Calculated properties

Calculations on InZnAg₂Ca (Imm2, no. 44) with DFT-r2SCAN yield an Ag 4d PDOS per atom integrated over occupied states of 9.8, an occupied Ag 4d band center relative to the Fermi level of -5.08 eV, a Zn 3d PDOS per atom integrated over occupied states of 10, an occupied Zn 3d band center relative to the Fermi level of -7.53 eV, an In 5s PDOS per atom integrated over occupied states of 1.6 and an occupied In 5s band center relative to the Fermi level of -5.46 eV.
With r2SCAN+rVV10, we obtain for amorphous Y2Hf2O7 (remark: a learned potential made the glass; this method failed its lab check; its conductivities tend to be low) a κ_AF(300 K) of 0.831 W/m·K and a heat diffusivity at room temperature of 0.343 mm²/s.